Calculated properties

GeSi₄C₄Sn (P3m1)
functional: MACE-MPA-0 (machine-learned potential)
remark: doubtful: it relaxed to a cell whose proportions differ from the given one's by over 8%
cell volume V (10 atoms): 134.1 Å³
volume per atom: 13.41 Å³

In₄HgAs₄O (R3m)
functional: GGA-PBEsol
unit cell volume (hexagonal axes): 783.4 Å³
number of formula units Z: 3
volume per atom: 26.11 Å³

W₆Si₃C₂N (P2)
functional: r²SCAN
conventional cell volume (12 atoms): 156.0 Å³

LiSi (P3m1)
functional: vdW-DF
unit cell volume (Z = 2): 73.63 Å³
volume per atom: 18.41 Å³